Computed values

When orthorhombic ITl is calculated with optB86b-vdW, the magnetic moment is 0.00 μB per formula unit.
When F6NiRh [#148] is calculated with r2SCAN+rVV10, the magnetic moment is 3.00 μB per formula unit.
We ran GGA-PBEsol on Cs2NaVCl6 [Fm-3m] and found that its magnetic moment is 2.0 μB per formula unit.
We ran GGA-PBEsol on FeMnNi6 [#225] and found that its magnetic moment is 9.79 μB per formula unit.
When ZrO(CO3) [P21/c] is calculated with r2SCAN+rVV10, the magnetic moment is 0.00 μB per formula unit.
When MnN3Nb2 [#182] is calculated with r2SCAN meta-GGA, the magnetic moment is 0.00 μB per formula unit.
When H3Li4 [#160] is calculated with rev-vdW-DF2, the magnetic moment is 0.00 μB per formula unit.
We ran r2SCAN meta-GGA on Co3ErGa2 [#191] (remark: 4f moments left out) and found that its magnetic moment is 0.00 μB per formula unit.
When Co5GaSb2 [#186] is calculated with r2SCAN meta-GGA, the magnetic moment is 5.14 μB per formula unit.
We ran r2SCAN meta-GGA on La5Al12 [I-4m2] and found that its magnetic moment is 0.00 μB per formula unit.
We ran r2SCAN+U on Cr2NaO5 [#15] and found that its magnetic moment is 3.00 μB per formula unit.
When Fe3Ga2 [#166] is calculated with HSE12 (remark: doubtful: the cells may be in different spin or electronic states, so their differences needn't come from the stated change), the magnetic moment is 8.16 μB per formula unit.
When AgAu2O12V3 [#15] is calculated with r2SCAN meta-GGA, the magnetic moment is 0.00 μB per formula unit.
When TiVO4 [C2221] is calculated with r2SCAN+D3(BJ), the magnetic moment is 1.00 μB per formula unit.
When C36H22Br3N10 [#2] is calculated with r2SCAN+D3(BJ) (remark: another spin order may be lower), the magnetic moment is 1.00 μB per formula unit.
When CuNi2 [#164] is calculated with revTPSS, the magnetic moment is 0.95 μB per formula unit.